Computed values

NbRhZr2 (P4/mmm, no. 123)
functional: SCAN
unit cell volume: 74.85 Å³
number of formula units Z: 1
volume per atom: 18.71 Å³

CuLiSi2 (Cmcm, no. 63)
functional: DFT (LDA)
unit cell volume (16 atoms): 232.5 Å³

AgBiTe3 (R3m, no. 160)
functional: DFT-PBEsol
unit cell volume (hexagonal axes, 15 atoms): 467.4 Å³

Fe6InPb5 (Imm2)
functional: DFT-r2SCAN
unit cell volume: 484.7 Å³
number of atoms in the cell: 24
volume per atom: 20.19 Å³

As2Ga4NP (Cm, no. 8)
functional: GFN1-xTB (tight binding)
unit cell volume (16 atoms): 327.9 Å³
volume per atom: 20.49 Å³

CsGeSb (P3m1, no. 156)
functional: DFT-PBEsol
unit cell volume (3 atoms): 103.7 Å³
volume per atom: 34.58 Å³

GeSiTa (P3_112, no. 151)
functional: mBEEF
unit cell volume: 133.4 Å³
number of formula units Z: 3

BIr2PtTm (P4/mmm, no. 123)
functional: DFT-PBE
unit cell volume (Z = 1): 75.70 Å³